DFT results

Formula, Symmetry, Case, Theory, Remark, Result
tetragonal Sc5P4S, "I4/mmm, tetragonal", -, PET-OMat-S (machine-learned potential), without LO-TO splitting, top zone-centre optical mode 319 cm⁻¹
tetragonal SrMoO4(001) on top of cubic Ge(100), -, -, r2SCAN+rVV10, -, work of separation 0.665 J/m2; shortest nearest-neighbor distance across the interface 1.99 Å; interface dipole -1.28 eV
P63/mcm Zr5Ge3(10-10) on P-6m2 MoP(0001), -, -, r2SCAN+rVV10, -, work of separation 4.37 J/m2; shortest nearest-neighbor distance across the interface 2.55 Å; ΔΦ (Zr5Ge3 relative to MoP) 0.13 eV
cubic PbS(100) on top of 6H SiC(10-10), -, -, r2SCAN+rVV10, -, shortest nearest-neighbor distance across the interface 1.85 Å
zircon-type HoVO4, -, -, r2SCAN+D3, -, formation enthalpy -3.33 eV per atom
tetragonal HfZnGa2, "P4/mmm, tetragonal", -, optB88-vdW, -, calculated band gap E_g 0.00 eV
P43212 Y2Ge2O7(001) on Fm-3m CdO(100), -, -, r2SCAN+rVV10, -, shortest nearest-neighbor distance across the interface 1.98 Å
trigonal SrMg2As2(0001) on stannite Cu2CdSnTe4(101), -, -, r2SCAN+rVV10 with HSE06 band edges, -, VBO (SrMg2As2 − Cu2CdSnTe4) 0.00936 eV; CBO (SrMg2As2 − Cu2CdSnTe4) 1.36 eV
tetragonal GdNpRu2, "P4/mmm, tetragonal", -, r2SCAN, -, Np–Ru nearest-neighbor distance 2.84 Å; Gd–Ru nearest-neighbor distance 3.07 Å
monoclinic OsSbS, "P2_1/c, monoclinic", -, r2SCAN, -, electric field gradient V_zz at Sb 42.6 ×10²¹ V/m²; η_Q(Sb) 0.14; Sb quadrupolar coupling constant C_Q (absolute value) 559 MHz; highest pure quadrupole resonance frequency of antimony 167 MHz; electric field gradient V_zz at S -2.60 ×10²¹ V/m²; η_Q(S) 0.76
trigonal VPt3S8, "P-3m1, trigonal", "Ta_Pt (site 1 of 2), 1 of 9 replaced", PBEsol+DMFT, -, highest long-lived on-site d-electron moment in the paramagnetic (PM) phase 1.136 μ_B; maximum short-time (τ = 0) d-shell moment 2.025 μ_B
trigonal MnHfBr6, "P-31c, trigonal", -, r2SCAN+U+rVV10, -, energy above hull (E_hull) 0.0 meV atom⁻¹; density ρ 4.97 g/cm3; energy of formation including the spin-orbit interaction -1.462 eV per atom